Calculated properties

Within hybrid DFT (HSE06), Be on Ga's site next to Mg on Ga's site in wurtzite GaN in P63mc is found to have a binding energy (positive if they attract) (Fermi level at mid-gap) of -0.45 eV, a binding energy (positive if they attract) (Fermi level at the conduction band's bottom) of -0.45 eV and a binding energy (positive if they attract) (between neutral defects) of 0.25 eV.
The (010) surface of YAu in Cmcm was studied in r2SCAN+rVV10, where its surface energy equals 1.2 J/m2.
RhZn₃Ga intermetallic in P2₁3 was studied in DFT (r2SCAN), where its mean Bader charge (Rh) equals -0.95 e, its mean Bader charge (Zn) equals 0.21 e and its mean Bader charge (Ga) equals 0.32 e.
Ba₂AgAu₃Ge₄ (barium silver gold germanide) in P4̄m2 was studied in DFT (r2SCAN), where its plasma frequency equals 4.50 eV, its rms Fermi velocity equals 6.54 ×10⁵ m/s, its resistivity times mean free path equals 16.7 ×10⁻¹⁶ Ω m², its lowest plasma frequency equals 3.27 eV, its highest plasma frequency equals 5.00 eV and its resistivity times mean free path along best axis equals 13.2 ×10⁻¹⁶ Ω m².
Within DFT (r2SCAN), LiAgHfSe₃ (lithium silver hafnium selenide) in P2₁/m is found to have a hole mass (along b) of 0.28 m_e, a hole mass (at 12° from [101]) of 1.5 m_e and a hole mass (at 5° from [10−1]) of 8.7 m_e.
Within PET-OMat-S (machine-learned potential), YRhZnCd₃ intermetallic in R3m is found to have a formation energy of -0.2 eV/atom.
W2MoS6 in P3m1 was studied in hybrid DFT (HSE06), where its electronic permittivity equals 10.1, its refractive index equals 3.18, its birefringence equals 1.429, its reflectance below the gap equals 0.272 and its electronic polarisability equals 30.2 Å³ per formula unit.
Within GW (G0W0 from r2SCAN), Sr₂MgZr₃O₉ (strontium magnesium zirconium oxide) in P4/mmm (start: r²SCAN) is found to have a calculated band gap of 4.1 eV.
non-crystalline Si₅₅H₄₅ (at.%, density 1.650 g/cm³) was studied in r2SCAN+rVV10 (remark: a learned potential made the glass), where its pressure equals 0.6 GPa.
GaAl3N4 in Cm was studied in DFT (r2SCAN), where its formation energy equals -1.4 eV/atom.
TiMo₂Se₄S₂ in P3m1 was studied in r2SCAN+rVV10, where its states at the Fermi level per eV per atom of its element (Ti 3d) equals 1.15, its states at the Fermi level per eV per atom of its element (Mo 4d) equals 0.068, its states at the Fermi level per eV per atom of its element (Se 4p) equals 0.019 and its states at the Fermi level per eV per atom of its element (S 3p) equals 0.10.
Within r2SCAN+rVV10, Fm-3m Ca(111) on P63/mmc Cr2AlC(0001) is found to have a work of separation of 2.37 J/m², a shortest distance across of 2.83 Å and a contact potential of -1.52 eV.
Within r2SCAN+rVV10, LaCuZnAs2 in P3m1 is found to have a calculated band gap of 0.2 eV.
Sm(SeO₃)Cl in Pnma was studied in DFT (r2SCAN), where its formation energy equals -2.2 eV/atom.
Y₃Mg₃Cu₂Ag intermetallic in P6̄2m was studied in DFT (r2SCAN), where its volume equals 22 Å³/atom.
Within DFT (r2SCAN), Li₂CeYSe₄ (lithium cerium yttrium selenide) in P2/m is found to have an electron mass (at 4° from c) of 0.60 m_e, an electron mass (along b) of 0.68 m_e and an electron mass (at 4° from the normal to the bc plane) of 0.69 m_e.
Within HSE06 with spin–orbit coupling, the junction between InSb and In₀.₇₅Ga₀.₂₅Sb grown on InSb(110) (remark: a layer has next to no gap) is found to have an electron barrier from the first layer into the second of -0.153 eV, a hole barrier from the first layer into the second of -0.036 eV, a calculated first layer's gap of 0.077 eV and a calculated second layer's gap of -0.112 eV.
Within r2SCAN+U, Sc2Ti4O9 in Cc is found to have an elastic constant (C44) of 86.3 GPa, an elastic constant (C55) of 77.1 GPa, an elastic constant (C66) of 74.9 GPa, an elastic constant (C15) of 1.7 GPa, an elastic constant (C25) of 5.5 GPa and an elastic constant (C35) of 4.9 GPa.
Within DFT-PBEsol, MgHgZn2Te4 in P3m1 is found to have a calculated smallest direct gap of 0.458 eV.
Within DFT (r2SCAN), Pd₇Pt₅ intermetallic in Cm is found to have a resistivity times mean free path along worst axis of 7.68 ×10⁻¹⁶ Ω m² and a spin polarisation of current of 1 %.
An antimony-on-aluminum antisite defect in aluminum antimonide was studied in r2SCAN+rVV10 with HSE06 band edges, where its unpaired electrons (charge +2) equals 0.00, its unpaired electrons (charge +1) equals 1, its unpaired electrons (charge 0) equals 0.00 and its unpaired electrons (charge -1) equals 1.
Within r2SCAN+rVV10, bismuth disulfide in C2/m is found to have an electron mass (along b) of 0.18 m_e, an electron mass (at 9° from the normal to the bc plane) of 0.40 m_e and an electron mass (at 9° from c) of 3.4 m_e.
Within DFT (r2SCAN), Sc3ZrB8 in P6/mmm is found to have an interband ε2 (3 eV) of 13 and an interband ε2 (5 eV) of 7.7.
Ni₇InSb₂ (nickel indium antimonide) in I4/mmm was studied in DFT (r2SCAN), where its absorption of a small sphere in water (400 to 700 nm) equals 22 μm²/μm³ and its absorption of a small sphere in water (700 to 1350 nm) equals 3.7 μm²/μm³.
SrAuGe₃ (strontium gold germanide) in I4mm was studied in WC, where its lowest optical phonon at the zone centre (negative if imaginary) equals 68.15 cm⁻¹.
Within r2SCAN+rVV10, LaInPo₂ in Amm2 is found to have a field gradient Vzz (La) of 1.67 ×10²¹ V/m², a field gradient's asymmetry (La) of 0.19, a quadrupole coupling size (La) of 8.29 MHz, a highest NQR line (La) of 1.77 MHz, a field gradient Vzz (In) of -11.6 ×10²¹ V/m² and a field gradient's asymmetry (In) of 0.49.
SrZn₃Sn₂ intermetallic in C2/m was studied in DFT (r2SCAN), where its mean Bader charge (Sr) equals 1.39 e, its mean Bader charge (Zn) equals -0.05 e and its mean Bader charge (Sn) equals -0.62 e.
A cadmium monovacancy in CsErCdTe₃ (cesium erbium cadmium telluride) in Cmcm was studied in hybrid DFT (HSE06) (remark: further charges may be stable; 4f levels left out), where its transition level above valence band (0/-2) equals 0.69 eV and its transition level below conduction band (0/-2) equals 1.51 eV.
KAcTiS₄ (potassium actinium titanium sulfide) in P2₁/m was studied in r2SCAN+rVV10 shifted to the HSE06 gap, where its refractive index at 589 nm (perpendicular to the ab plane) equals 2.30, its refractive index at 589 nm (along b) equals 2.37 and its refractive index at 589 nm (along a) equals 2.45.
Co₄AmO₈ (cobalt americium oxide) in C2/m was studied in r2SCAN+U, where its states at the Fermi level per eV per atom of its element (Co 3d) equals 0.35, its states at the Fermi level per eV per atom of its element (Am 6d) equals 0.016, its states at the Fermi level per eV per atom of its element (Am 5f) equals 1.27 and its states at the Fermi level per eV per atom of its element (O 2p) equals 0.19.
AgTa₃O₈ (silver tantalum oxide) in Ibam (600 K) was studied in DFT (r2SCAN), where its cubic forces at classical thermal displacements percent of harmonic equals 16, its four phonon percent of heat carrying phonons scattering equals 18 and its tunnelling percent of conductivity equals 48.
LaMg₂Ni₉ intermetallic in R3̄m was studied in PBEsol+DMFT at 600 K with a fixed double counting, paramagnetic, where its paramagnet's gap by DMFT equals 0.0 eV, its mass enhancement by DMFT equals 1.66, its electronic heat capacity coefficient γ by DMFT, per formula unit equals 64.5 mJ/(mol K²), its largest instantaneous local moment along one axis by DMFT equals 1.00 μB and its paramagnet's largest lasting local moment along one axis by DMFT equals 0.16 μB.